Boltzmann equation in PET-OMat, on a structure that the potential relaxed and DFT didn't predicts that MgCr2O4 (space group Fd-3m) (temperature: 600) has a MLIP-predicted mean relative line width of the phonon modes at 600 K from the Peierls-Boltzmann equation of 1.08 %, a relative weight of the Wigner coherence term in κ_lat at 600 K (BTE with an ML interatomic potential) of 3.17 %, a Γ_4ph/Γ_total of heat-carrying modes (600 K, BTE, ML potential) of 5.6 % and a MLIP-BTE mean free path Λ_50 at 50% thermal conductivity accumulation at 600 K of 67.2 nm.